Computed values

Q: What does r2SCAN+rVV10 give for K3MnPu2S6 (No. 12)?
A: The atomic volume is 25.0 Å3/atom.

Task: estimate the hybrid DFT (HSE06) result for Sr3Sc2Bi4 (C2/m).
Answer: calculated band gap 0.00 eV

Q: What does DFT (r2SCAN) give for TiO2 (No. 60)?
A: The average atomic basin volume of titanium from Bader analysis is 6.9 Å3 and the average atomic basin volume of oxygen from Bader analysis is 12.1 Å3.

Q: What does hybrid DFT (HSE06) give for K3Fe2Cl8 (No. 2)?
A: The max. abs. magnetic moment per Fe atom (within atomic spheres) is 3.75 μB.